Calculated properties

r²SCAN gives AgZnAlF6 (P-31c) a C_V,m at 50 K of 44.1 J/(mol K), a C_V,m at 100 K of 91.8 J/(mol K), a C_V,m at 200 K of 154.8 J/(mol K), a C_V,m at 298 K of 185.4 J/(mol K), a C_V,m at 600 K of 213.3 J/(mol K) and a C_V,m at 1000 K of 220.5 J/(mol K).